Calculated properties

Pt3Cd (R-3m) by r²SCAN => mean atomic volume 16.0 A^3/atom
Mg2Sn2Se3Te (Cm) by B1WC => calculated lowest direct bandgap 1.273 eV
LiSiF5 (C2/c) by r²SCAN => distance to the convex hull 39 meV/atom, cohesive energy 4.86 eV/atom, crystallographic density D_x 2.47 g cm⁻³
Na2Cu(OH)4 (sodium tetrahydroxocuprate(II)) (Pna2_1) by HSE => calculated smallest direct band-gap energy E_g,dir 4.41 eV
K2YPuTe4 (P2/m) by r²SCAN+rVV10 => m_e* (DOS) 12 mₑ, conduction-band effective DOS at room temperature 1e+21 cm^-3, spacing of the two lowest conduction bands in the spin channel of the CBM 0.02 eV, valence-band hole effective mass 0.65 mₑ, hole DOS mass m_dh 0.86 mₑ, N_v at room temperature 2e+19 cm^-3
Ge4Te3Se (R3m), F_Te by r²SCAN+rVV10 with HSE06 band edges => (-1/0) CTL above the VBM 0.00 eV, (-1/0) CTL below the CBM 0.48 eV
Pd2Cu3 (C2/m) by r²SCAN => ε_2^inter(3 eV) 11, ε_2^inter(5 eV) 5.5
KNaPdH4 (I-4m2) by HSE => calculated VBM–CBM gap 3.53 eV
Cu2MgTiS4 (I-42m) by r²SCAN => NN Ti–S separation 2.29 Å, NN Cu–S separation 2.30 Å, NN Mg–S separation 2.45 Å
CaV2O6 (calcium metavanadate) (C2/m) by GGA-PBEsol (remark: of the electrons alone, at long wavelengths) => RI 1.97, optical birefringence 0.289
PdTe5 (P2/m) by r²SCAN+rVV10 => compression modulus 42 GPa
Sr6FeIr2O12 (C2/m) by r²SCAN+U => Fe spin moment magnitude (with SOC) 3.92 μ_B, Ir spin moment magnitude (with SOC) 0.61 μ_B, total spin magnetic moment with spin-orbit coupling 7.56 μB per formula unit
Cd2HgZnTe4 (P3m1) by GGA-PBEsol => Hill-averaged shear modulus G_H 15.11 GPa, VRH Young's modulus 40.55 GPa, C11 62.75 GPa, C12 34.02 GPa, C13 28.19 GPa
BPS4 (I222), (011) surface, ending in S over S and BP by r²SCAN+rVV10 => calculated band gap at the surface 2.24 eV
α-aluminum oxide (R-3c), Cl_O by HSE (remark: the host may rearrange around Cl_O(-1)) => (-1/+1) CTL above the VBM 7.79 eV, (-1/+1) CTL below the CBM 0.32 eV
LuAu2In (Fm-3m) by r²SCAN => elastic constant C11 122 GPa, elastic constant C12 103 GPa, elastic constant C44 41.1 GPa